First-principles data

Q: What does r²SCAN give for orthorhombic Mg2Ir3Al9 (Cmcm, no. 63)?
A: The unit cell volume (56 atoms) is 899.4 Å³.

Task: estimate the PET-OMat-S (machine-learned potential) result for rhombohedral BiFeO3 (R3c) (remark: not the ground state).
Answer: unit cell volume (hexagonal axes) 387.8 Å³ and number of atoms in the cell 30

Task: estimate the GGA-PBE result for cubic Ag3CdNiSe4 (P-43m, no. 215).
Answer: unit cell volume 228.3 Å³ and number of atoms in the cell 9

Task: estimate the r²SCAN result for CsCl-type PdBe.
Answer: unit cell volume (2 atoms) 22.24 Å³

Q: What does r²SCAN give for monoclinic Ta5(NH2)N8 (C2/m, no. 12)?
A: The unit cell volume is 748.2 Å³ and the number of formula units Z is 4.

Q: What does GGA-PBEsol give for tetragonal YInP2O8 (I-4m2, no. 119)?
A: The unit cell volume (Z = 2) is 276.0 Å³ and the volume per atom is 11.50 Å³.

Q: What does r2SCAN+rVV10 give for spinel cadmium indate?
A: The unit cell volume (Z = 8) is 771.7 Å³ and the volume per atom is 13.78 Å³.

Task: estimate the r²SCAN result for BPH (P63mc).
Answer: unit cell volume (Z = 12) 423.7 Å³ and volume per atom 11.77 Å³

Task: estimate the r²SCAN result for monoclinic Bi2CrSbS6 (P21/m, no. 11).
Answer: unit cell volume 968.0 Å³ and number of atoms in the cell 40

Q: What does GGA-PBEsol give for Ti3VMoC5 (Cm)?
A: The unit cell volume is 193.2 Å³ and the number of atoms in the cell is 20.

Q: What does HSE give for ZrSiO4 (P63mc)?
A: The unit cell volume (Z = 2) is 277.9 Å³ and the volume per atom is 23.16 Å³.

Q: What does MS-B86bl give for orthorhombic CrRh (Pmma, no. 51)?
A: The unit cell volume (Z = 2) is 50.04 Å³ and the volume per atom is 12.51 Å³.

Q: What does MACE-MPA-0 (machine-learned potential) give for orthorhombic SrHOI (Pnma, no. 62)?
A: The unit cell volume is 378.8 Å³ and the number of formula units Z is 4.

Q: What does MACE-MPA-0 (machine-learned potential) give for tetragonal CuSn (I4/mmm, no. 139)?
A: The unit cell volume (8 atoms) is 158.2 Å³.

Task: estimate the r²SCAN result for cubic K6MnCl8 (Fm-3m, no. 225).
Answer: unit cell volume 1902 Å³ and number of atoms in the cell 60

Task: estimate the r²SCAN result for tetragonal Mg3Au2Zn (P4/mmm, no. 123).
Answer: unit cell volume 104.7 Å³ and number of formula units Z 1

Q: What does HSE give for LaZn3 (Pmmn)?
A: The unit cell volume (8 atoms) is 171.4 Å³.

Q: What does GGA-PBEsol give for tetragonal Mn2NiIn3 (P4/mmm, no. 123)?
A: The unit cell volume is 96.06 Å³ and the number of atoms in the cell is 6.

Task: estimate the r²SCAN result for monoclinic NbOCl3·H2O (P21/m, no. 11).
Answer: unit cell volume 304.6 Å³ and number of atoms in the cell 16

Q: What does r²SCAN give for tetragonal Ba2CeScO6 (I4/m, no. 87)?
A: The unit cell volume is 314.6 Å³ and the number of atoms in the cell is 20.

Task: estimate the r2SCAN0 result for Sm2O3 (C2/m).
Answer: unit cell volume 444.0 Å³ and number of atoms in the cell 30

Task: estimate the GGA-PBEsol result for tetragonal Ti5Pt3 (P4/mmm, no. 123).
Answer: unit cell volume (Z = 1) 123.8 Å³

Q: What does PET-OMat-S (machine-learned potential) give for monoclinic Ni2AuAgPb4 (P2/m, no. 10)?
A: The unit cell volume is 180.1 Å³ and the number of atoms in the cell is 8.

Task: estimate the vdW-DF3-opt2 result for trigonal EuZn2P2 (P-3m1, no. 164).
Answer: unit cell volume (5 atoms) 96.65 Å³ and volume per atom 19.33 Å³

Q: What does r²SCAN give for nickel (Ni)?
A: The unit cell volume is 42.15 Å³, the number of atoms in the cell is 4 and the volume per atom is 10.54 Å³.

Q: What does r²SCAN give for tetragonal Zr4TiIn (P4/mmm, no. 123)?
A: The unit cell volume is 132.1 Å³ and the number of formula units Z is 1.

Task: estimate the r2SCAN+rVV10 result for orthorhombic lanthanum diantimonide (LaSb2) (Cmce, no. 64).
Answer: unit cell volume (Z = 8) 736.3 Å³

Task: estimate the MACE-MPA-0 (machine-learned potential) result for tetragonal InTlSe2 (I4/mcm, no. 140).
Answer: unit cell volume 466.6 Å³ and number of atoms in the cell 16

Task: estimate the r²SCAN result for orthorhombic La3Al3Sn2 (Cmcm, no. 63).
Answer: unit cell volume (Z = 4) 900.2 Å³

Task: estimate the HSE result for monoclinic Sc2InAl3N6 (Pm, no. 6).
Answer: unit cell volume (Z = 1) 119.6 Å³

Task: estimate the HSE result for tetragonal Au3Hg2In3Te8 (P-4, no. 81).
Answer: unit cell volume 540.9 Å³, number of formula units Z 1 and volume per atom 33.81 Å³

Q: What does GGA-PBEsol give for tetragonal NaAlSe2 (I-42d, no. 122)?
A: The unit cell volume (16 atoms) is 412.5 Å³.